Simulation summary

Ga2TeSe2 (I41md), Te on Ga's site, in the growth that favours it most by r2SCAN+rVV10 with HSE06 band edges (remark: further charges may be stable; From another starting structure this defect rearranged the whole cell, so a lower form exists, its energies are upper limits, and its levels may be wrong) -> E_form at the VBM (q = -3) 6.43 eV
tetragonal YZnAsO (#129), arsenic vacancy defect, growth conditions giving the lowest defect formation energy by r2SCAN with HSE06 band edges (remark: further charges may be stable) -> E_form at the VBM (q = +1) 0.42 eV, E_form at the VBM (q = 0) 1.56 eV, E_form at the VBM (q = -1) 2.62 eV, E_form at the VBM (q = -2) 3.90 eV, E_form at the VBM (q = -3) 5.30 eV
trigonal Bi2Ge2Se5 (#164), bismuth vacancy defect, growth conditions giving the lowest defect formation energy by r2SCAN+rVV10 with HSE06 band edges (remark: By its imaginary polar vibration the perfect crystal would distort at 0 K, and these numbers are for the undistorted form) -> E_form at the VBM (q = +1) 1.25 eV, E_form at the VBM (q = 0) 1.11 eV, E_form at the VBM (q = -1) 1.11 eV, E_form at the VBM (q = -2) 1.11 eV, E_form at the VBM (q = -3) 1.12 eV
monoclinic MgTi2O2(PO4)2 (#14), magnesium-on-titanium antisite, growth conditions giving the lowest defect formation energy by r2SCAN with HSE06 band edges -> E_form at the VBM (q = +1) 2.69 eV, E_form at the VBM (q = -1) 4.75 eV, E_form at the VBM (q = -2) 6.93 eV